Calculated properties

bis(methylammonium) hexafluorosilicate (C2H12F6N2Si) [C2/c, no. 15]; rVV10; lowest zone-centre optic mode frequency (negative when imaginary) 30.06 cm^-1
LuMo2Si2 [I4/mmm, no. 139]; hybrid DFT (HSE06); lowest zone-centre optic mode frequency (negative when imaginary) -170.5 cm^-1